DFT results

r2SCAN run on CuAuSn (P42/mmc, #131) finished: unit cell volume = 114.9 Å³, number of atoms in the cell = 6
r²SCAN+U run on Na2Mn2O(AsO4)2 (Cm, #8) finished: unit cell volume (Z = 2) = 448.2 Å³, volume per atom = 14.94 Å³
r²SCAN+rVV10 run on Br4Cl3F (Amm2, #38) finished: unit cell volume (16 atoms) = 424.6 Å³, volume per atom = 26.54 Å³
PBEsol run on YSc4GaN6 (Cm, #8) finished: unit cell volume (24 atoms) = 277.1 Å³, volume per atom = 11.55 Å³